First-principles data

DFT (r2SCAN) run on monoclinic Ti4Ta4W3 in C2/m finished: states at the Fermi level = 0.89 per eV per atom
DFT (r2SCAN) run on rhombohedral LaY3Ni8 in R3m finished: states at the Fermi level = 0.37 per eV per atom
DFT (r2SCAN) run on monoclinic BaSr2Pt in Cc finished: states at the Fermi level = 0.71 per eV per atom
DFT (r2SCAN) run on orthorhombic LaYGa3 in Cmcm finished: states at the Fermi level = 0.39 per eV per atom
DFT (r2SCAN) run on hexagonal Y3NiIn3Sn2 in P-62m finished: states at the Fermi level = 0.46 per eV per atom
DFT (r2SCAN) run on cubic BaAgAu4 in F-43m finished: states at the Fermi level = 0.47 per eV per atom
DFT (r2SCAN) run on YAlSn in Cmcm finished: states at the Fermi level = 0.32 per eV per atom
DFT (r2SCAN) run on Li2La2Ge3 in Cmcm finished: states at the Fermi level = 0.16 per eV per atom